First-principles data

[r2SCAN] SrHg3 (space group P63/mmc), neutral Hg vacancy, Hg-rich: unrelaxed formation energy = 0.70 eV
[r2SCAN] Ca2NF (space group No. 227): electron Frohlich coupling = 2.12, electron polaron binding = 121 meV, electron polaron mass = 0.74 m_e, mean longitudinal polar phonon = 56 meV
[r2SCAN+rVV10] TlICl (space group No. 139): field gradient Vzz (Tl) = -2.18 ×10²¹ V/m², field gradient's asymmetry (Tl) = 0.00, field gradient Vzz (I) = 126 ×10²¹ V/m², field gradient's asymmetry (I) = 0.00, quadrupole coupling size (I) = 2095 MHz, highest NQR line (I) = 629 MHz
[PBEsol] CaClBr (space group No. 11): highest zone-centre vibration of the computed cell = 236.8 cm⁻¹